DFT results

Ti2RhPdGa2 in P-6m2 / SCAN / unit cell volume: 87.12 Å³ / number of formula units Z: 1
TiWO4 in Pc / DFT-PBEsol / volume of the unit cell (12 atoms): 119.4 Å³
Ti3CoZn2 in P4/mmm / MACE-MPA-0 (machine-learned potential) / unit cell volume (6 atoms): 88.55 Å³
Pt10As3Te17 in P-1 / DFT-r2SCAN / unit cell volume: 1493 Å³ / number of formula units Z: 2